First-principles data

| Compound | Space group | Functional | Vibrational free energy at 600 K by SCPH in a potential corrected to r2SCAN [meV per atom] | Volume at 600 K by SCPH in a potential corrected to r2SCAN [Å³ per atom] | Anharmonicity σ at 600 K by SCPH in a potential corrected to r2SCAN | Anharmonicity σ, without zero-point motion, at 600 K by SCPH in a potential corrected to r2SCAN |
|---|---|---|---|---|---|---|
| half-Heusler AuErSn | #216 | self-consistent phonons (a learned potential corrected by r2SCAN, on DFT's structure as the potential relaxed it when warm) | -215.4 | 24.85 | 0.26 | 0.26 |